First-principles data

According to SevenNet-l3i5 (machine-learned potential), CaBi2ZrO6 [P-6m2] has a unit-cell volume (Z = 1) of 162.3 Å³ and a volume per atom of 16.23 Å³.

At the PBEsol level, TiCuAg [P63/mmc] shows a unit-cell volume of 87.36 Å³ and a number of formula units Z of 2.

According to PET-OMAD-S (machine-learned potential), NaAu3Co4O8 [Imm2] has a unit-cell volume (32 atoms) of 344.9 Å³.

At the r2SCAN+rVV10 level, Li2InGaTe4 [I-4] shows a unit-cell volume of 497.1 Å³ and a number of atoms in the cell of 16.

According to r2SCAN, AgPbF [F-43m] has a unit-cell volume of 247.1 Å³ and a number of atoms in the cell of 12.

At the r2SCAN level, CsIF [I4/mmm] shows a unit-cell volume (12 atoms) of 413.5 Å³.

At the PBEsol level, Sc2NbVGa4Sb4 [C222] shows a unit-cell volume of 454.5 Å³, a number of formula units Z of 2 and a volume per atom of 18.94 Å³.

According to r2SCAN, Hf5BN3 [R-3m] has a unit-cell volume (hexagonal axes, Z = 12) of 1448 Å³.

According to HSE06, 3C-SiC [F-43m] has a unit-cell volume of 82.24 Å³, a number of formula units Z of 4 and a volume per atom of 10.28 Å³.

According to r2SCAN+rVV10, W4Al3B4 [Immm] has a unit-cell volume of 247.9 Å³ and a number of atoms in the cell of 22.

According to SevenNet-l3i5 (machine-learned potential), t-zirconia has a unit-cell volume of 70.47 Å³ and a number of formula units Z of 2.

At the SevenNet-l3i5+D3(BJ) (machine-learned potential) level, gallium oxide (Ga2O3) [P-3m1] (remark: doubtful: it relaxed to a cell whose proportions differ from the given one's by over 8%) shows a unit-cell volume of 53.35 Å³ and a number of formula units Z of 1.